DFT results

Within hybrid DFT (HSE06), BaLaSi2 (Cmcm) is found to have a volume of the conventional unit cell (Z = 4) of 463.8 Å³ and a volume per atom of 28.99 Å³.
CaIr2Al7 (I4/mmm) was studied in DFT-PBEsol, where its volume of the conventional unit cell (Z = 2) equals 353.7 Å³.
SbNbAs2Br2 (P-6m2) was studied in PBE+D3(BJ), where its volume of the conventional unit cell equals 156.7 Å³ and its number of atoms in the cell equals 6.
Within revPBE, rock-salt CaSe (Fm-3m) is found to have a volume of the conventional unit cell of 218.3 Å³ and a number of atoms in the cell of 8.
SnPtS2Se2 (P2/m) was studied in MACE-MPA-0+D3(BJ) (machine-learned potential), where its volume of the conventional unit cell equals 131.9 Å³ and its number of formula units Z equals 1.
Within DFT (r2SCAN), TcH2 (Fm-3m) is found to have a volume of the conventional unit cell of 80.52 Å³ and a number of formula units Z of 4.
MgZn4STe4 (I-4) was studied in PBE0-1/3, where its volume of the conventional unit cell (20 atoms) equals 551.2 Å³.
Within DFT (r2SCAN), Ni14CuSi (Amm2) is found to have a volume of the conventional unit cell (Z = 2) of 338.2 Å³.